Calculated properties

## a-O0.6667Zr0.1667Si0.1667, Cl-on-O substitution (Cl(O)), mean over sites, Fermi level at the valence band's top, against Cl2 molecules and O2 molecules
HSE06 results
remark: this method failed its lab check; a learned potential made the glass; the carrier often lies away from the defect
defect formation energy E_f in the -1 charge state: 8.46 eV

## a-O0.6667Te0.3333, F-on-O substitution (F(O)), mean over sites, Fermi level at the valence band's top, against F2 molecules and O2 molecules
HSE06 results
remark: this method failed its lab check; a learned potential made the glass; the carrier often lies away from the defect
defect formation energy E_f in the -1 charge state: 1.82 eV

## a-O0.6364Zr0.1818Al0.1818, S-on-O substitution (S(O)), mean over sites, Fermi level at the valence band's top, against orthorhombic S8 and O2 molecules
r2SCAN results
remark: the same calculation in HSE06 failed its lab check; a learned potential made the glass
defect formation energy E_f in the +2 charge state: 1.28 eV
defect formation energy E_f in the +1 charge state: 3.00 eV
defect formation energy E_f in the 0 charge state: 3.83 eV
defect formation energy E_f in the -1 charge state: 7.55 eV

## a-O0.6Sr0.2Ti0.2, Na interstitial (Na(i)), mean over sites, Fermi level at the valence band's top, against bcc Na
r2SCAN results
remark: the same calculation in HSE06 failed its lab check; a learned potential made the glass
defect formation energy E_f in the +1 charge state: -3.14 eV
defect formation energy E_f in the 0 charge state: 0.11 eV

## amorphous Sc2O3, Cl on O's site, mean over sites, Fermi level at the valence band's top, against Cl2 molecules and O2 molecules
HSE06 results
remark: this method failed its lab check; a learned potential made the glass; the carrier often lies away from the defect
defect formation energy E_f in the 0 charge state: 4.51 eV
defect formation energy E_f in the -1 charge state: 9.49 eV

## amorphous GeO2, N on O's site, mean over sites, Fermi level at the valence band's top, against N2 molecules and O2 molecules
r2SCAN results
remark: the same calculation in HSE06 failed its lab check; a learned potential made the glass
defect formation energy E_f in the +1 charge state: 3.97 eV
defect formation energy E_f in the 0 charge state: 4.54 eV
defect formation energy E_f in the -1 charge state: 6.81 eV

## amorphous La2Si2O7, Sr on La's site, mean over sites, Fermi level at the valence band's top, against fcc Sr and double hcp La
r2SCAN results
remark: the same calculation in HSE06 failed its lab check; a learned potential made the glass
defect formation energy E_f in the 0 charge state: 3.55 eV
defect formation energy E_f in the -1 charge state: 3.96 eV

## a-O0.6In0.4, Pd-on-In substitution (Pd(In)), mean over sites, Fermi level at the valence band's top, against fcc Pd and tetragonal In
r2SCAN results
remark: the same calculation in HSE06 failed its lab check; a learned potential made the glass; only 2 of 6 sites gave a value
defect formation energy E_f in the -3 charge state: 10.13 eV